First-principles data

triclinic Mg2SnVO6 (space group P1) was studied in r2SCAN+U and HSE06 (remark: signs depend on the cell's orientation), where its e21 coefficient equals -0.69 C m⁻², its e22 coefficient equals 0.10 C m⁻², its e23 coefficient equals -0.23 C m⁻², its e24 coefficient equals 0.40 C m⁻², its e25 coefficient equals -0.23 C m⁻² and its e26 coefficient equals 0.54 C m⁻².
orthorhombic Ba3PO2N2H (space group Pnma) was studied in r2SCAN meta-GGA, where its mass per unit volume equals 5.37 g cm⁻³, its decomposition energy (negative if stable) equals -29 meV per atom and its cohesive energy per atom equals 4.84 eV/atom.
Within r2SCAN+rVV10 shifted to the HSE06 gap, orthorhombic Sr2SnSeS3 (space group Ama2) is found to have a long-wavelength refractive index of 2.27, an electronic contribution to the dielectric constant of 5.17, a refractive index at 589 nm of 2.40, a Δn (long-wavelength limit) of 0.040, a birefringence at a wavelength of 589 nm of 0.047 and a νd of 13.
Within r2SCAN + spin-orbit coupling, holes in CsLi(NH2)2 (space group P6222) (remark: The holes are so heavy that they may hop rather than move in bands, which the calculation assumes) is found to have a maximum PF/τ at 300 K of 11 ×10¹⁰ W/(m K² s), a maximum PF/τ at 600 K of 10 ×10¹⁰ W/(m K² s) and a maximum PF/τ at 900 K of 10 ×10¹⁰ W/(m K² s).
Within HSE06 hybrid DFT, TlAuCl2 (space group R-3m) is found to have a theoretical energy band gap of 3.28 eV.
hexagonal C6H9N3S3 (space group P6_3/m) was studied in r2SCAN+rVV10 shifted to the HSE06 gap, where its long-wavelength refractive index equals 1.88, its electronic contribution to the dielectric constant equals 3.54, its refractive index at 589 nm equals 1.94, its Δn (long-wavelength limit) equals 0.389, its birefringence at a wavelength of 589 nm equals 0.446 and its νd equals 19.
Within RPA+ on HSE06's orbitals, interstitial Co diffusion in Si (silicon) (+1 charge state, unpaired electrons: 2) is found to have a ΔEm for three-dimensional migration of 0.66 eV.
Within r2SCAN+U+rVV10, trigonal Tl3CaMn2Cl9 (space group P-3m1) is found to have a largest sphere-integrated spin magnetic moment of 4.43 μB.
rhombohedral Bi6SeO12 (space group R-3) was studied in r2SCAN meta-GGA, where its K/μ equals 4.37, its longitudinal wave speed cL equals 3.37 km s⁻¹, its transverse acoustic velocity equals 1.41 km s⁻¹, its average speed of sound equals 1.60 km s⁻¹, its Debye temperature equals 192 K and its minimum lattice thermal conductivity equals 0.56 W/(m·K).
Within r2SCAN meta-GGA, tetragonal BaSr2Ca2F10 (space group I4/mmm) (temperature: 300 K) is found to have an intragrain lattice thermal conductivity along a for a grain size of 100 nm of 3.4 W/(m·K), a single-grain lattice thermal conductivity κl (b axis, 100 nm grain) of 3.4 W/(m·K) and a c-axis κph within one 100 nm crystallite of 1.9 W/(m·K).
Within r2SCAN meta-GGA, orthorhombic Hf4PdAg (space group Cmmm) is found to have a lowest optical-branch frequency at the BZ center (negative for an imaginary mode) of 46.44 cm-1.
orthorhombic CaCrH5 (space group Pnma) was studied in r2SCAN meta-GGA, where its electron density-of-states effective mass equals 6.7 m0, its effective DOS Nc (T = 300 K) equals 4.3e+20 per cm³, its spacing of the two lowest conduction bands in the spin channel of the CBM equals 0.00 eV, its effective mass of a hole (m*h) equals 1.6 m0, its mdh* equals 1.7 m0 and its valence band effective density of states Nv at 300 K equals 5.4e+19 per cm³.
Within r2SCAN meta-GGA, orthorhombic TiTa2W5Hg (space group Cmcm) is found to have an elongation of the Wulff shape of 1.01, an equilibrium crystal shape (ECS) flatness of 5.46, a fractional area of the dominant set of symmetry-equivalent faces on the Wulff polyhedron of 74 %, an average surface energy γ_avg of the Wulff particle of 1.09 J/m^2, a formation energy of a 5 nm nanoparticle of 0.165 eV/atom and a Wulff shape sphericity Ψ of 0.59.
Within r2SCAN with HSE06 band edges, the point defect V_Ba in monoclinic BaAg2PdF6 (space group C2/m) (under the most favorable growth conditions for the defect) is found to have a formation energy in the +2 charge state with the Fermi level at the valence band maximum of 1.30 eV, a formation energy in the 0 charge state with the Fermi level at the valence band maximum of 0.49 eV, a formation energy in the -1 charge state with the Fermi level at the valence band maximum of 1.76 eV and a formation energy in the -2 charge state with the Fermi level at the valence band maximum of 3.58 eV.
The point defect Ar_i in tetragonal zirconium dioxide (under the most favorable growth conditions for the defect) was studied in r2SCAN with HSE06 band edges (remark: further charges may be stable), where its formation energy with the Fermi level at midgap equals 7.51 eV.
Within r2SCAN+rVV10, orthorhombic Ni3GaP3 (space group Pmm2) is found to have a mass per unit volume of 5.35 g cm⁻³, a decomposition energy (negative if stable) of 57 meV per atom, a cohesive energy per atom of 4.52 eV/atom and an electronic DOS g(EF) of 0.46 per eV per atom.